compound, space group, case, theory, remark, result
Y2Sc2O(110) surface, "P4/mmm, #123", "outermost layer Sc2O, subsurface 2 Y", r2SCAN, -, work function Φ 2.7 eV
LaCo2Cu, "R-3m, #166", -, r2SCAN, -, interband part of Im ε(ω) at a photon energy of 0.5 eV 71; interband part of Im ε(ω) at a photon energy of 0.75 eV 43; interband part of Im ε(ω) at a photon energy of 1 eV 33; interband part of Im ε(ω) at a photon energy of 1.25 eV 35; interband part of Im ε(ω) at a photon energy of 1.5 eV 29; interband part of Im ε(ω) at a photon energy of 2 eV 21
Sr2PdH4, "Pnma, #62", -, r2SCAN, -, Fröhlich coupling constant α for holes 1.81; binding energy of the hole polaron 81 meV; m* (hole polaron) 1.2 m₀; effective longitudinal optical phonon frequency 44 meV
YCuW2O8, "P2/c, #13", -, r2SCAN, -, m_h* (12° from c*) 1.7 m₀; m_h* (12° from a) 4.2 m₀; hole effective mass along the b axis 8.1 m₀
Li2PuI6, "P-31m, #162", -, r²SCAN+rVV10, -, magnitude of m_s(Pu) with SOC 4.12 μB
C36H30Cl4O2P2Ti, P-1, -, r²SCAN+rVV10, -, E_f -0.2 eV atom⁻¹
tetragonal AlInP2(100) [zincblende (110)] with a B2 TiRe(100) overlayer, -, -, r²SCAN+rVV10, -, closest atomic contact across the interface 2.36 Å; interface dipole Δ -0.26 eV
Nb6SnBi, Pm-3, -, r2SCAN, -, electric field gradient V_zz at Nb -3.97 ×10²¹ V/m²; η_Q(Nb) 0.19; magnitude of the Nb quadrupole coupling constant 30.7 MHz; frequency of the uppermost Nb NQR line 5.10 MHz; electric field gradient V_zz at Sn 0.00 ×10²¹ V/m²; electric field gradient V_zz at Bi 0.00 ×10²¹ V/m²
"a-As–Sb–Te (11 at.% As, 19 at.% Sb and 70 at.% Te)", -, -, r²SCAN with HSE06's shift, "a learned potential made the glass; this method failed a lab check: Tauc gap, between like materials", calculated Tauc-plot optical bandgap 0.630 eV
SrMg2Zr2O7, "Imm2, #44", -, r2SCAN, -, E_f -3.3 eV atom⁻¹
ScCrO4, "C222_1, #20", -, r²SCAN+U, -, effective density of states for holes at room temperature 3.3e+20 cm⁻³; valence-band separation E_v1 − E_v2 within the VBM spin channel 0.05 eV; energy distance to the opposite-spin VBM 2.11 eV
Ba8P5Se, I-4, -, r²SCAN+rVV10, -, logarithmic derivative of the magnetic moment with respect to volume -1.00; bulk modulus B 36.7 GPa
amorphous La38Nb34Hf28 oxide, -, -, r²SCAN with HSE06's shift, a learned potential made the glass, calculated Tauc-plot optical bandgap 4.595 eV; index of refraction at 633 nm 2.098
Mo2Cr3C2(010) surface, "C2/m, #12", "outermost layer Mo2Cr3C2, subsurface Mo2Cr3C2", r2SCAN, -, surface energy σ 3.2 J m-2
V2Fe2Co, Cmc21, -, r2SCAN, -, m(Co) 1.31 μB
alpha-scandium, -, -, r2SCAN, -, N(E_F) 0.84 per eV per atom
C7H19CoN12, "P-1, #2", -, HSE06, -, calculated energy band gap 3.6 eV
AgAu6, "P4/mmm, #123", -, r2SCAN, -, average interband contribution to Im(ε) in the 800–2500 nm range 50
Ba2Pt3Sn4Ge, P-4m2, 119Sn Mössbauer spectrum, r2SCAN, -, mean isomer shift δ with respect to CaSnO3 or SnO2 1.90 mm/s
Ti6InAl5, Immm, -, r2SCAN, -, mean Bader charge on titanium atoms 0.78 e; mean Bader charge on indium atoms -1.35 e; mean Bader charge on aluminum atoms -0.67 e
MgCo4Ge6, "I-42m, #121", -, r2SCAN, -, C11 265 GPa; C12 71.2 GPa; C13 81.6 GPa; C33 277 GPa; C44 90.1 GPa; C66 39.5 GPa
Ac2SeSF2, "P-3m1, #164", -, r2SCAN, -, E_above_hull 7 meV/atom; cohesive energy of the solid 5.84 eV atom⁻¹; density 7.45 g cm⁻³; formation energy E_f calculated with spin–orbit coupling (SOC) -3.455 eV atom⁻¹
K3H2F, Immm, -, r²SCAN+D3(BJ), -, softest optical mode frequency at q = 0 (negative if unstable) 100.1 1/cm; mean electronic dielectric constant ε_∞ 2.365; n_∞ (orientational average) 1.538
Na2BiInTe4, P2/m, -, r²SCAN shifted to the HSE06 gap + SOC, -, calculated absorption onset energy minus bandgap 0.74 eV; lowest photon energy with direct absorption coefficient α_dir ≥ 10 μm⁻¹ 1.56 eV; direct absorption coefficient at 589 nm 26 per μm; ideal PCE at 0.5 μm absorber thickness (direct transitions only) 8.6 %